DFT results

| formula | symmetry | case | method | remark | result |
|---|---|---|---|---|---|
| YCoZn₄ | F4̄3m | under 2.5 GPa pressure | PBEsol | - | hole mass (harmonic mean over directions) 0.185 m_e |
| Sc₄In₃N₇ | I4/mmm | - | LDA | - | hole mass (harmonic mean over directions) 0.489 m_e |
| RbLiCdO₂ | P3m1 | - | MVS | - | hole mass (harmonic mean over directions) 1.185 m_e |
| KSc₂NbO₆ | C2/m | - | r²SCAN+rVV10+SOC | doubtful | hole mass (harmonic mean over directions) 2.335 m_e |
| InSH | Pm | uniaxially strained by +2% along [001] | rev-vdW-DF2 | - | hole mass (harmonic mean over directions) 2.285 m_e; energy relative to the unstrained cell 1.263 meV/atom; uniaxial stress, positive in tension 0.967 GPa |
| ordered Mo₀.₅W₀.₅N₂ | P6̄m2 | - | r2SCAN | - | hole mass (harmonic mean over directions) 0.427 m_e |
| Sc3InAlN5 | R3m | +1.5% biaxial strain in the (10-10) plane, other dimensions held | r2SCAN | - | hole mass (harmonic mean over directions) 0.584 m_e; energy relative to the unstrained cell 7.489 meV/atom; mean in-plane stress, positive in tension 7.414 GPa |
| Ca₂PdO₄ | Cmmm | - | LDA | doubtful | hole mass (harmonic mean over directions) 1.489 m_e |
| NaSnF₂Br | P2₁/m | - | LDA | doubtful | hole mass (harmonic mean over directions) 1.394 m_e |
| HfTi₂S₆ | C2/m | - | r²SCAN+D3(BJ) | - | hole mass (harmonic mean over directions) 0.346 m_e |
| AgTaO3 | Pm-3m | - | LDA | - | hole mass (harmonic mean over directions) 1.576 m_e; shear modulus (Hill average) 95.37 GPa; Young's modulus (Hill average) 252.8 GPa; elastic constant C11 494.7 GPa; elastic constant C12 113.8 GPa |
| BeInAlTeSe3 | P1 | - | mTASK | doubtful | hole mass (harmonic mean over directions) 0.501 m_e |
| TlGaF6 | R-3 | +1.5% biaxial strain in the (0001) plane | PBEsol | doubtful | hole mass (harmonic mean over directions) 2.864 m_e |
| Li2Mg2AlGaO6 | C2 | - | LAK | doubtful | hole mass (harmonic mean over directions) 1.313 m_e |
| AgAlZrTe₄ | I4̄ | - | r2SCAN | doubtful | hole mass (harmonic mean over directions) 1.029 m_e |
| ordered Ca₅N₂Se₀.₅S₁.₅ | P1 | - | TM | doubtful | hole mass (harmonic mean over directions) 1.740 m_e |
| CdBe4S2Se3 | Imm2 | - | PBEsol | doubtful | hole mass (harmonic mean over directions) 0.523 m_e |
| Si₂CN₄ | Aea2 | -4.5% (010) biaxial strain, out-of-plane dimension fixed | PBEsol | - | hole mass (harmonic mean over directions) 1.739 m_e; energy relative to the unstrained cell 29.97 meV/atom; mean in-plane stress, positive in tension -8.057 GPa |
| ordered Mg₀.₂₅Zn₀.₇₅S₀.₅Te₀.₅ | R3m | - | r2SCAN | - | hole mass (harmonic mean over directions) 0.310 m_e |
| C6Cl2N2S4 | P21/c | - | r²SCAN+D4 | doubtful | hole mass (harmonic mean over directions) 3.418 m_e |
| selenium trioxide | Cmcm | under 1 GPa pressure | r2SCAN | doubtful | hole mass (harmonic mean over directions) 3.229 m_e |
| CsNaO | P4/nmm | - | PBEsol | doubtful | hole mass (harmonic mean over directions) 1.302 m_e |
| ordered Rb₀.₂₅K₁.₇₅O | Imm2 | - | PBEsol | doubtful | hole mass (harmonic mean over directions) 2.929 m_e |
| SnPt₃S₄Se₄ | Cm | - | rVV10 | doubtful: the gap is so narrow that the bands may be inverted | hole mass (harmonic mean over directions) 0.425 m_e |
| cubic double perovskite lead indium niobate | - | - | MS2 | doubtful | hole mass (harmonic mean over directions) 1.614 m_e |
| ordered Mg₀.₅Hg₀.₅S | R3̄m | - | WC | - | hole mass (harmonic mean over directions) 0.990 m_e; elastic constant C11 59.52 GPa; elastic constant C12 29.81 GPa; elastic constant C13 34.36 GPa; elastic constant C33 199.2 GPa |
| CaLi₂S₂ | P3̄m1 | - | mBEEF | - | hole mass (harmonic mean over directions) 0.713 m_e |
| SrCd2H6 | C2/m | - | r2SCAN | - | hole mass (harmonic mean over directions) 0.450 m_e |
| InAlO₃ | R3c | - | SCAN | - | hole mass (harmonic mean over directions) 2.656 m_e |
| C₁₅H₁₀O₂ | P1̄ | under 3 GPa pressure | r²SCAN+D3(BJ) | - | hole mass (harmonic mean over directions) 1.451 m_e |
| SrTa₄O₁₁ | P6₃22 | - | r2SCAN | - | hole mass (harmonic mean over directions) 1.363 m_e |
| CaAgSeI | R3̄m | - | SCAN | - | hole mass (harmonic mean over directions) 1.064 m_e |